Calculated properties

At the r2SCAN shifted to the HSE06 gap+SOC level, TaHPo2 [R3m] shows a computed absorption onset energy minus bandgap of 0.46 eV, an absorption threshold for vertical transitions at α = 10 μm⁻¹ of 1.73 eV, an α at 589 nm (direct transitions only) of 22 per μm and an ideal solar cell efficiency for a 0.5 μm thick absorber with direct absorption only of 19.5 %.
At the r2SCAN+rVV10 shifted to the HSE06 gap level, HfZrSe6 [Pm] shows a computed absorption onset energy minus bandgap of 0.60 eV, an absorption threshold for vertical transitions at α = 10 μm⁻¹ of 2.15 eV, an α at 589 nm (direct transitions only) of 8.4 per μm and an ideal solar cell efficiency for a 0.5 μm thick absorber with direct absorption only of 16.6 %.
At the r2SCAN+rVV10 shifted to the HSE06 gap level, Rb₂SSe₃U [Immm, no. 71] shows a computed absorption onset energy minus bandgap of 0.13 eV, an absorption threshold for vertical transitions at α = 10 μm⁻¹ of 1.31 eV, an α at 589 nm (direct transitions only) of 24 per μm and an ideal solar cell efficiency for a 0.5 μm thick absorber with direct absorption only of 27.8 %.
At the r2SCAN shifted to the HSE06 gap level, LiS₂TlZn [I4̄m2, no. 119] shows a computed absorption onset energy minus bandgap of 0.16 eV, an absorption threshold for vertical transitions at α = 10 μm⁻¹ of 3.36 eV, an α at 589 nm (direct transitions only) of 0.00 per μm and an ideal solar cell efficiency for a 0.5 μm thick absorber with direct absorption only of 8.3 %.
According to r2SCAN+rVV10 shifted to the HSE06 gap, Br₃HLa₂ [C2/m, no. 12] has a computed absorption onset energy minus bandgap of 0.25 eV, an absorption threshold for vertical transitions at α = 10 μm⁻¹ of 0.92 eV, an α at 589 nm (direct transitions only) of 28 per μm and an ideal solar cell efficiency for a 0.5 μm thick absorber with direct absorption only of 8.8 %.
At the r2SCAN shifted to the HSE06 gap level, LiNpSeS [R3m] shows a computed absorption onset energy minus bandgap of 0.33 eV, an absorption threshold for vertical transitions at α = 10 μm⁻¹ of 1.60 eV, an α at 589 nm (direct transitions only) of 25 per μm and an ideal solar cell efficiency for a 0.5 μm thick absorber with direct absorption only of 23.2 %.
According to r2SCAN+rVV10 shifted to the HSE06 gap, C₁₀H₁₂FeN₆O₂PdS₄ [P1̄, no. 2] has a computed absorption onset energy minus bandgap of 0.00 eV, an absorption threshold for vertical transitions at α = 10 μm⁻¹ of 1.46 eV and an ideal solar cell efficiency for a 0.5 μm thick absorber with direct absorption only of 25.1 %.
At the r2SCAN+rVV10 shifted to the HSE06 gap level, Bi₂SbSe₆Tl₃ [C2/m, no. 12] shows a computed absorption onset energy minus bandgap of 0.47 eV, an absorption threshold for vertical transitions at α = 10 μm⁻¹ of 1.56 eV, an α at 589 nm (direct transitions only) of 28 per μm and an ideal solar cell efficiency for a 0.5 μm thick absorber with direct absorption only of 4.4 %.
At the r2SCAN shifted to the HSE06 gap+SOC level, Ag₆AtCl₅ [C2/m, no. 12] shows a computed absorption onset energy minus bandgap of 0.64 eV, an absorption threshold for vertical transitions at α = 10 μm⁻¹ of 3.87 eV, an α at 589 nm (direct transitions only) of 0.82 per μm and an ideal solar cell efficiency for a 0.5 μm thick absorber with direct absorption only of 14.5 %.
According to r2SCAN shifted to the HSE06 gap, CuS₃SnY [Ama2, no. 40] has a computed absorption onset energy minus bandgap of 0.52 eV, an absorption threshold for vertical transitions at α = 10 μm⁻¹ of 3.14 eV, an α at 589 nm (direct transitions only) of 0.00 per μm and an ideal solar cell efficiency for a 0.5 μm thick absorber with direct absorption only of 8.9 %.
According to r2SCAN+U shifted to the HSE06 gap, O₈SnV₂W [Cmmm, no. 65] has a computed absorption onset energy minus bandgap of 0.54 eV, an absorption threshold for vertical transitions at α = 10 μm⁻¹ of 2.05 eV, an α at 589 nm (direct transitions only) of 11 per μm and an ideal solar cell efficiency for a 0.5 μm thick absorber with direct absorption only of 21.4 %.
At the r2SCAN shifted to the HSE06 gap level, Ag₃CuS₂ [P1, no. 1] shows a computed absorption onset energy minus bandgap of 0.60 eV, an absorption threshold for vertical transitions at α = 10 μm⁻¹ of 2.60 eV, an α at 589 nm (direct transitions only) of 1.6 per μm and an ideal solar cell efficiency for a 0.5 μm thick absorber with direct absorption only of 13.8 %.
According to r2SCAN+U shifted to the HSE06 gap, LaO₁₂Ti₄Y₃ [Pm, no. 6] has a computed absorption onset energy minus bandgap of 0.26 eV, an absorption threshold for vertical transitions at α = 10 μm⁻¹ of 2.49 eV, an α at 589 nm (direct transitions only) of 0.033 per μm and an ideal solar cell efficiency for a 0.5 μm thick absorber with direct absorption only of 14.6 %.
At the r2SCAN+rVV10 shifted to the HSE06 gap level, La₂Se₅Th [Pnma, no. 62] shows a computed absorption onset energy minus bandgap of 0.61 eV, an absorption threshold for vertical transitions at α = 10 μm⁻¹ of 2.99 eV, an α at 589 nm (direct transitions only) of 0.59 per μm and an ideal solar cell efficiency for a 0.5 μm thick absorber with direct absorption only of 13.9 %.
At the r2SCAN+rVV10 shifted to the HSE06 gap level, CeNa₂Rb₂S₄ [C2/m, no. 12] shows a computed absorption onset energy minus bandgap of 0.26 eV, an absorption threshold for vertical transitions at α = 10 μm⁻¹ of 2.60 eV, an α at 589 nm (direct transitions only) of 0.00 per μm and an ideal solar cell efficiency for a 0.5 μm thick absorber with direct absorption only of 12.7 %.
According to r2SCAN+rVV10 shifted to the HSE06 gap, BaSe₃Zr [Pnma, no. 62] has a computed absorption onset energy minus bandgap of 0.47 eV, an absorption threshold for vertical transitions at α = 10 μm⁻¹ of 2.38 eV, an α at 589 nm (direct transitions only) of 5.2 per μm and an ideal solar cell efficiency for a 0.5 μm thick absorber with direct absorption only of 21.4 %.
According to r2SCAN+rVV10 shifted to the HSE06 gap, BaCuHoTe₃ [Cmcm, no. 63] (remark: 4f levels left out) has a computed absorption onset energy minus bandgap of 0.77 eV, an absorption threshold for vertical transitions at α = 10 μm⁻¹ of 2.95 eV, an α at 589 nm (direct transitions only) of 2.6 per μm and an ideal solar cell efficiency for a 0.5 μm thick absorber with direct absorption only of 15.6 %.
According to r2SCAN+U+rVV10 shifted to the HSE06 gap, Fe₂I₈Ru [C2/m, no. 12] has a computed absorption onset energy minus bandgap of 0.26 eV, an absorption threshold for vertical transitions at α = 10 μm⁻¹ of 1.73 eV and an ideal solar cell efficiency for a 0.5 μm thick absorber with direct absorption only of 25.3 %.
At the r2SCAN+rVV10 shifted to the HSE06 gap level, Cl₆RbSc₂ [C2/m, no. 12] shows a computed absorption onset energy minus bandgap of 0.07 eV, an absorption threshold for vertical transitions at α = 10 μm⁻¹ of 1.97 eV and an ideal solar cell efficiency for a 0.5 μm thick absorber with direct absorption only of 20.7 %.
At the r2SCAN+rVV10 shifted to the HSE06 gap level, CsLiPaTe3 [P21/m] shows a computed absorption onset energy minus bandgap of 0.13 eV, an absorption threshold for vertical transitions at α = 10 μm⁻¹ of 3.67 eV, an α at 589 nm (direct transitions only) of 0.00 per μm and an ideal solar cell efficiency for a 0.5 μm thick absorber with direct absorption only of 11.8 %.
At the r2SCAN+rVV10 shifted to the HSE06 gap level, Se₂W [P6̄m2, no. 187] shows a computed absorption onset energy minus bandgap of 0.42 eV, an absorption threshold for vertical transitions at α = 10 μm⁻¹ of 2.04 eV, an α at 589 nm (direct transitions only) of 13 per μm and an ideal solar cell efficiency for a 0.5 μm thick absorber with direct absorption only of 17.3 %.
According to r2SCAN shifted to the HSE06 gap, LaNpO₂S [P3m1, no. 156] has a computed absorption onset energy minus bandgap of 0.03 eV, an absorption threshold for vertical transitions at α = 10 μm⁻¹ of 2.19 eV, an α at 589 nm (direct transitions only) of 6.3 per μm and an ideal solar cell efficiency for a 0.5 μm thick absorber with direct absorption only of 25.6 %.
At the r2SCAN shifted to the HSE06 gap level, Tl6Ge2O7 [P-3] shows a computed absorption onset energy minus bandgap of 0.90 eV, an absorption threshold for vertical transitions at α = 10 μm⁻¹ of 3.69 eV, an α at 589 nm (direct transitions only) of 0.00 per μm and an ideal solar cell efficiency for a 0.5 μm thick absorber with direct absorption only of 5.6 %.
According to r2SCAN+rVV10 shifted to the HSE06 gap, CsO₈Os₂Rb [C2/m, no. 12] has a computed absorption onset energy minus bandgap of 0.01 eV, an absorption threshold for vertical transitions at α = 10 μm⁻¹ of 5.21 eV, an α at 589 nm (direct transitions only) of 0.00 per μm and an ideal solar cell efficiency for a 0.5 μm thick absorber with direct absorption only of 13.5 %.